Hf2TaSe6 (P-3m1) was studied in rev-vdW-DF2, where its unit cell volume equals 213.7 Å³ and its number of formula units Z equals 1.
Ti3PO2 (P-3m1) was studied in r2SCAN, where its volume of the unit cell (6 atoms) equals 69.90 Å³.
Within r2SCAN, As2Ba2Sr (P-3m1, trigonal) is found to have a cell volume of 183.1 Å³, a number of atoms in the cell of 5 and a volume per atom of 36.61 Å³.
Au5Ir3 (P4/mmm, tetragonal) was studied in vdW-DF-C09, where its unit cell volume equals 128.4 Å³ and its number of formula units Z equals 1.
La3Mg2Zn (Cmmm, orthorhombic) was studied in r2SCAN, where its unit cell volume equals 355.2 Å³, its number of atoms in the cell equals 12 and its volume per atom equals 29.60 Å³.
Within HSE06, GaGe3Y5 (Cm, monoclinic) is found to have a cell volume of 432.3 Å³, a number of atoms in the cell of 18 and a volume per atom of 24.01 Å³.
Within r2SCAN, In4Mg3Sn4 (C2/m, monoclinic) is found to have a volume of the unit cell (22 atoms) of 559.5 Å³ and a volume per atom of 25.43 Å³.
OV6 (P-31m, trigonal) was studied in r2SCAN, where its unit cell volume (7 atoms) equals 86.55 Å³.
Mg4In3Al (P4/mmm) was studied in PBEsol, where its volume of the unit cell (8 atoms) equals 172.6 Å³.
Ac3FeO6 (Cmc2_1, orthorhombic) was studied in r²SCAN+U, where its unit cell volume (40 atoms) equals 699.6 Å³.
Within r²SCAN+rVV10, Hf5PbSe8 (C2/m) is found to have a volume of the conventional unit cell (Z = 2) of 647.9 Å³.
Within HSEsol, CsDyCdSe3 (Cmcm) is found to have a cell volume (Z = 4) of 737.3 Å³ and a volume per atom of 30.72 Å³.
Within r²SCAN+rVV10, NbSTe (R3m, rhombohedral) is found to have a cell volume V (hexagonal axes) of 210.3 Å³, a number of atoms in the cell of 9 and a volume per atom of 23.36 Å³.
AgPd6Zr (P4/mmm, tetragonal) was studied in r2SCAN, where its volume of the conventional unit cell equals 126.2 Å³, its number of formula units Z equals 1 and its volume per atom equals 15.78 Å³.
Within SOGGA, strontium disilicide (P6_3mc, hexagonal) is found to have a volume of the conventional unit cell of 140.7 Å³, a number of atoms in the cell of 6 and a volume per atom of 23.46 Å³.
Ca2TiO4 (I4/mmm) was studied in MACE-MPA-0 (machine-learned potential), where its volume of the unit cell equals 178.2 Å³ and its number of formula units Z equals 2.
BaZn (Pm-3m, cubic) was studied in PBE, where its cell volume equals 68.92 Å³ and its number of atoms in the cell equals 2.
Within PBE, N2WZr (P-6m2, hexagonal) is found to have a unit cell volume of 51.67 Å³ and a number of atoms in the cell of 4.
Al5C3Ga7 (P1, triclinic) was studied in PBE, where its cell volume V (Z = 1) equals 296.4 Å³.
Rh3SbTe5 (Pnma, orthorhombic) was studied in r²SCAN+rVV10, where its volume of the conventional unit cell equals 1688 Å³, its number of formula units Z equals 8 and its volume per atom equals 23.45 Å³.
Within r²SCAN+rVV10, half-Heusler LaPtBi (F-43m) is found to have a volume of the unit cell of 329.0 Å³ and a number of formula units Z of 4.
Within PBEsol, AgZn4Zr (F-43m, cubic) is found to have a volume of the conventional unit cell (Z = 4) of 373.2 Å³.
Within HSE06+D3, AlGeSe (R-3m, rhombohedral) is found to have a conventional cell volume (hexagonal axes, 18 atoms) of 418.5 Å³.
clinoenstatite (MgSiO3) (P21/c) was studied in PBE, where its cell volume V (40 atoms) equals 432.6 Å³.
Within r2SCAN, Cs2PtSn (Cmcm) is found to have a unit cell volume of 710.9 Å³, a number of atoms in the cell of 16 and a volume per atom of 44.43 Å³.
CF3Gd2Na (R3m, rhombohedral) was studied in PBE, where its unit-cell volume (hexagonal axes) equals 332.2 Å³ and its number of atoms in the cell equals 21.
Within PET-OMat-S (machine-learned potential), NdPb2Pd2 (I4/mmm, tetragonal) (remark: not the ground state) is found to have a cell volume V of 249.8 Å³ and a number of atoms in the cell of 10.
Within MS1, CsCl-type RuV is found to have a unit cell volume (Z = 1) of 26.72 Å³ and a volume per atom of 13.36 Å³.
Within MACE-MPA-0 (machine-learned potential), AgBS2 (I-42d, tetragonal) is found to have a unit cell volume (16 atoms) of 259.0 Å³.
Bi2Cs4NaRb (P-6m2, hexagonal) was studied in r²SCAN+rVV10, where its unit cell volume equals 403.7 Å³, its number of atoms in the cell equals 8 and its volume per atom equals 50.46 Å³.
Within PBEsol, Cu6InO8 (Fm-3m, cubic) is found to have a volume of the unit cell of 761.6 Å³ and a number of formula units Z of 4.
Within r2SCAN, skutterudite cobalt triarsenide is found to have a cell volume V (Z = 8) of 551.4 Å³.